Simulation summary

Formula & Space group & Method & Result \\
\hline
Mn4Co3Pt & Pmmm & r2SCAN meta-GGA & resistivity times mean free path along worst axis 10.5 ×10⁻¹⁶ Ω m²; spin polarisation of current 86 % \\
MgCoZn & Imma & r2SCAN meta-GGA & resistivity times mean free path along worst axis 38.2 ×10⁻¹⁶ Ω m² \\
Sc4MgAgIn2 & R-3m & r2SCAN meta-GGA & resistivity times mean free path along worst axis 22.9 ×10⁻¹⁶ Ω m²; spin polarisation of current -9 % \\
Y3ScSn2 & Ibam & r2SCAN meta-GGA & resistivity times mean free path along worst axis 44.7 ×10⁻¹⁶ Ω m²; spin polarisation of current -7 % \\
Sr2Pd6ZnB & R-3m & r2SCAN meta-GGA & resistivity times mean free path along worst axis 25.3 ×10⁻¹⁶ Ω m² \\
Ca2Cu3Zn2 & C2/m & r2SCAN meta-GGA & resistivity times mean free path along worst axis 23.2 ×10⁻¹⁶ Ω m² \\
Li2Sr3Tl & P-3m1 & r2SCAN meta-GGA & resistivity times mean free path along worst axis 38.0 ×10⁻¹⁶ Ω m² \\
ZrTi5Co6 & Cmmm & r2SCAN meta-GGA & resistivity times mean free path along worst axis 13.3 ×10⁻¹⁶ Ω m²; spin polarisation of current 40 % \\
PrOs4B4 & P42/n & r2SCAN meta-GGA & resistivity times mean free path along worst axis 22.5 ×10⁻¹⁶ Ω m² \\
VW & P21/m & r2SCAN meta-GGA & resistivity times mean free path along worst axis 7.72 ×10⁻¹⁶ Ω m² \\
Y4MgGa3 & P4/mmm & r2SCAN meta-GGA & resistivity times mean free path along worst axis 21.5 ×10⁻¹⁶ Ω m² \\
Sc2IrPdGa4 & Amm2 & r2SCAN meta-GGA & resistivity times mean free path along worst axis 18.5 ×10⁻¹⁶ Ω m² \\
Ti6Sn2Si & P-62m & r2SCAN meta-GGA & resistivity times mean free path along worst axis 74.0 ×10⁻¹⁶ Ω m² \\
ZrTi2Au6 & C2/m & r2SCAN meta-GGA & resistivity times mean free path along worst axis 31.6 ×10⁻¹⁶ Ω m² \\
SrRh2Cu3 & Cmcm & r2SCAN meta-GGA & resistivity times mean free path along worst axis 84.3 ×10⁻¹⁶ Ω m² \\
Sc3PdC4 & Immm & r2SCAN meta-GGA & resistivity times mean free path along worst axis 46.5 ×10⁻¹⁶ Ω m² \\